| compound | symmetry | case | theory | remark | result | lab value |
|---|---|---|---|---|---|---|
| YOBr on PtTe2 | - | - | r2SCAN+rVV10 with HSE06 band edges | - | electron barrier from the lower sheet into the upper 1.73 eV | - |
| BaSeO₄ | No. 88 | - | r2SCAN shifted to the HSE06 gap | - | refractive index at 589 nm (across c) 1.76; refractive index at 589 nm (along c) 1.75 | - |
| K6Pb2O5 | P-1 | at 300 K | r2SCAN meta-GGA | - | median free path (heat carriers) 27 nm; median speed (heat carriers) 1.7 km/s; median lifetime (heat carriers) 13 ps | - |
| epsilon-Bi₂O₃ | - | ε_[100] = -1%, uniaxial | SevenNet-0+D3(BJ) (machine-learned potential) | - | energy relative to the unstrained cell 0.161 meV/atom; uniaxial stress, positive in tension -0.305 GPa | - |
| YMo₆Te₈ | No. 148 | - | r2SCAN+rVV10 | - | field gradient Vzz (Y) -7.31 ×10²¹ V/m²; field gradient's asymmetry (Y) 0.00; field gradient Vzz (Mo) -3.62 ×10²¹ V/m²; field gradient's asymmetry (Mo) 0.69; quadrupole coupling size (Mo) 1.92 MHz; highest NQR line (Mo) 0.536 MHz | - |
| (0001)-oriented La₃IrAl₃Si₂ surface | No. 189 | terminated by La₃Ir over Al₃Si₂ | r2SCAN meta-GGA | - | work function 2.9 eV | - |
| Na₃LiH₄Se₄ | No. 1 | - | DFT (PBEsol) | - | lowest optical phonon at the zone centre (negative if imaginary) 37.28 cm⁻¹; mean electronic relative permittivity 3.180; long-wavelength refractive index (mean over directions) 1.783 | - |
| PtS | P42/mmc | Sn substituting for Pt, 1 in 16 | r2SCAN meta-GGA | - | substitution energy 0.9 eV | - |
| non-crystalline Si₀.₆₉Al₀.₂Zr₀.₁₁O₁.₁₄N₀.₅₁ | - | - | r2SCAN+rVV10 | a learned potential made the glass | Cahill-Pohl minimum thermal conductivity at 300 K 1.3 W/(m K); Cahill-Pohl minimum thermal conductivity at high temperature 1.6 W/(m K); longitudinal speed of sound 7.23 km/s; transverse speed of sound 4.13 km/s | - |
| (101)-oriented Ni₄PtB₃ surface | No. 140 | spin-unpolarized | r2SCAN meta-GGA | perhaps lowered by a distortion | surface energy 1.6 J/m² | - |
| C4HF3N2O | P21/c | - | r2SCAN+rVV10 | - | energy above hull 325 meV/atom; cohesive energy 5.03 eV/atom; density 2.10 g/cm³ | - |
| ThOI₂ | No. 160 | - | rev-vdW-DF2 | - | energy of formation -2.6 eV per atom | ThOI2 (phase not stated): formation enthalpy -237.6 kcal/mol (298 K) |